Simulation summary

GGA-PBEsol predicts that Ga2AsSb under −1.2% strain has a formation energy with respect to the binary compounds of 31.5 meV per atom.